Computed values

## PdS2 on MoTe2
r²SCAN+rVV10 results
binding energy: 16.7 meV/Å²
spacing: 3.47 Å
interface dipole: 0.0464 eV

## La2RhCu2 in C2/m
r2SCAN results
resistivity times mean free path along worst axis: 28.0 ×10⁻¹⁶ Ω m²

## MgCuO2 in Cmme
r2SCAN results
shear modulus: 89.5 GPa
Young's modulus: 227 GPa
Poisson ratio: 0.27
density: 5.28 g/cm³
hydrostatic bulk modulus: 157 GPa
universal anisotropy index: 0.27

## Nb$_{3}$V/a-Al$_{2}$O$_{3}$
r2SCAN results
remark: a learned potential made the glass; this method failed a lab check: effective work function on HfO₂
effective work function: 3.78 eV